| Compound | Space group | Functional | Result |
|---|---|---|---|
| Ba2CuPdSn6 | Amm2 | rev-vdW-DF2 | unit cell volume (Z = 2) 565.2 Å³ |
| TaCr2N | Cmmm | PBEsol | unit cell volume (8 atoms) 91.30 Å³ |
| zinc-blende Si0.5Ge0.5 | - | r2SCAN | unit cell volume 171.7 Å³; number of atoms in the cell 8; volume per atom 21.47 Å³ |
| Pd13Ga2 | P-1 | r2SCAN | unit cell volume 221.8 Å³; number of atoms in the cell 15 |
| InSb | I-4m2 | r2SCAN | unit cell volume 141.4 Å³; number of formula units Z 2 |
| InGa3Al3As7 | R3m | PET-MAD-S 1.6 (machine-learned potential) | unit cell volume (hexagonal axes) 992.7 Å³; number of atoms in the cell 42 |
| CdHg3TeSe3 | Cm | PET-OMat-S (machine-learned potential) | unit cell volume 513.6 Å³; number of atoms in the cell 16 |
| Zr3MoRuGa | P3m1 | r2SCAN | unit cell volume (Z = 1) 109.3 Å³; volume per atom 18.21 Å³ |
| Pu2SOH2 | P-4m2 | r2SCAN | unit cell volume 98.31 Å³; number of atoms in the cell 6; volume per atom 16.39 Å³ |
| Zr4In2CO | P-3m1 | HSE06 | unit cell volume 141.6 Å³; number of atoms in the cell 8 |
| V2CrFe | Fm-3m | PBEsol | unit cell volume 184.8 Å³; number of atoms in the cell 16 |
| Pb2CdSnSe4 | R3m | MACE-MPA-0 (machine-learned potential) | unit cell volume (hexagonal axes, 24 atoms) 667.5 Å³; volume per atom 27.81 Å³ |